{"formula": "Na2AgPS4", "sg": "P2_1", "xc": "r2SCAN meta-GGA", "magnetic moment per formula unit [μB]": 0.00}
{"formula": "Ti2MoP2H2", "sg": "R-3m", "xc": "r2SCAN meta-GGA", "magnetic moment per formula unit [μB]": 0.00}